Calculated properties

B2O6PbSn (space group R-3, rhombohedral) by r²SCAN+rVV10 → unit cell volume (hexagonal axes, 30 atoms) 359.4 Å³, volume per atom 11.98 Å³
Ag2Co3PtSc2 (space group Fmmm, orthorhombic) by GGA-PBEsol → unit cell volume (32 atoms) 461.0 Å³